DFT results

orthorhombic CsRh₃O₆ (Cmcm, orthorhombic), (001) slab
functional: DFT-r2SCAN
E_vac − E_F: 2.63 eV

LaCu2Ge2 (I4/mmm), (001) surface, ending in half a plane of La over Ge
functional: DFT-r2SCAN
E_vac − E_F: 2.58 eV

tetragonal Y₂Ni₃PdGa₄ (P4̄m2, tetragonal), (100) slab, YNi₂Ga₂ termination above YNiPdGa₂
functional: DFT-r2SCAN
E_vac − E_F: 4.03 eV

orthorhombic VW₂Si₆ (C222, orthorhombic), (001) slab, 12.9 Å slab
functional: DFT-r2SCAN
E_vac − E_F: 4.31 eV

La3Mn4Sn4 (Immm), (001) surface, ending in La over 2 Mn
functional: DFT-r2SCAN
E_vac − E_F: 2.96 eV

rhombohedral Bi₁₀Te₃ (R3̄m, rhombohedral), (101̄4) slab
functional: r²SCAN+rVV10
E_vac − E_F: 4.12 eV

tetragonal DyCoIn₅ (P4/mmm, tetragonal), (100) slab, 3 In termination above DyCoIn₂
functional: DFT-r2SCAN
E_vac − E_F: 4.41 eV

monoclinic Zr₄PtSi₄ (P2₁/c, monoclinic), (101̄) slab
functional: DFT-r2SCAN
E_vac − E_F: 4.07 eV

ZrS₂, vanadium on the Zr site in a sheet, 25% V doping
functional: HISS
remark: doubtful: the k-mesh, or the interpolation on it, may be too coarse
E_vac − E_F: 7.33 eV

orthorhombic MnRhGe (Ima2, orthorhombic), (011) slab, 2 Rh termination above 2 Ge, Mn and Mn
functional: DFT-r2SCAN
E_vac − E_F: 4.57 eV

rhombohedral Sr₁₄Sn₃As₁₂ (R3, rhombohedral), (112̄0) slab, As termination above Sr
functional: r²SCAN+rVV10
E_vac − E_F: 3.58 eV

monoclinic Y₂Sc₄Al₃C₃ (C2/c, monoclinic), (110) slab, Sc termination above C and Y
functional: DFT-r2SCAN
E_vac − E_F: 2.85 eV

hexagonal BaAgBi (P6₃/mmc, hexagonal), (101̄2) slab, AgBi termination above 2 Ba
functional: r²SCAN+rVV10
E_vac − E_F: 3.42 eV

tetragonal CrPd₈ (I4/mmm, tetragonal), (100) slab, 8.2 Å slab
functional: DFT-r2SCAN
remark: not the ground state
E_vac − E_F: 4.68 eV

hexagonal Hf₂SbN (P6₃/mmc, hexagonal), (101̄2) slab
functional: DFT-r2SCAN
E_vac − E_F: 4.08 eV

monoclinic FeCo₂ (C2/m, monoclinic), (110) slab, 13.6 Å slab
functional: DFT-PBEsol
E_vac − E_F: 4.48 eV

orthorhombic Ag₂FeSnSe₄ (Pmn2₁, orthorhombic), (100) slab, a half-occupied layer of Ag₂Se₂ termination above FeSnSe₂
functional: r²SCAN+rVV10
E_vac − E_F: 5.52 eV

cubic Zr₃Al₂O (P4₁32, cubic), (111) slab, 3 Al termination above 3 Zr
functional: DFT-r2SCAN
E_vac − E_F: 4.19 eV

monoclinic IrVO₅ (C2/c, monoclinic), (001) slab, a half-occupied layer of Ir termination above O
functional: DFT-r2SCAN
E_vac − E_F: 6.80 eV

YbCd (Pm-3m), (100) surface, ending in half a plane of Cd over Yb
functional: DFT-r2SCAN
E_vac − E_F: 3.61 eV

Th2SiC (R-3m), (10-11) surface
functional: r²SCAN+rVV10
E_vac − E_F: 2.71 eV

orthorhombic Ba₂IrPtSi₂ (Cmc2₁, orthorhombic), (100) slab
functional: DFT-r2SCAN
E_vac − E_F: 1.11 eV

4H-Ag, (101̄1) slab, a half-occupied layer of Ag termination above Ag and Ag
functional: DFT-r2SCAN
E_vac − E_F: 4.30 eV
measured: Ag (phase not stated): work function = 4.43 eV (approximate, surface-state dependent, photoelectric effect)

monoclinic Sc₃Pt₂Ga₄ (C2/m, monoclinic), (001) slab, Ga termination above Sc
functional: DFT-r2SCAN
E_vac − E_F: 3.93 eV